r²SCAN run on Yb2FeP2 (Cmc21) finished: cell volume V (20 atoms) = 401.2 Å³
HSEsol run on I-Cu2WSe4 finished: conventional cell volume = 335.3 Å³, number of atoms in the cell = 14